DFT results

Formula, Space group, measured, Functional, Entropy (298.15 K) [J/(mol K)]
Cl1 N1 Sr2, #166, -, DFT (PBEsol), 129.92
O1 Si1 Zr1, #129, -, PET-OMAD-S (machine-learned potential), 63.03
hexagonal TiB2, -, standard entropy = 28.5 J/(mol K) (298.15 K), PET-OMAD-S (machine-learned potential), 27.933
GaInBP3, P3m1, -, DFT (PBEsol), 147.54
NaHF2, R-3m, standard entropy = 90.9 J/(mol K) (298 K), DFT (PBEsol), 87.64
hcp Ru, -, "standard entropy = 6.82 cal/(mol K) (298 K, low-temperature calorimetry)", DFT (LDA), 27.21
As1 K1 Zn1, #194, -, DFT (PBEsol), 118.11
wurtzite CdTe, P63mc, "CdTe (F-43m): standard entropy = 100 J/(mol K) (single crystal, 298 K)", DFT (PBEsol), 95.44
K3Sb, P63/mmc, -, PET-OMAD-S (machine-learned potential), 205.40
D022 NbAl3, -, -, DFT (PBEsol), 88.84
NaYO2, R-3m, -, DFT (PBEsol), 88.68
Rb1 S2 Y1, #166, -, DFT (PBEsol), 137.52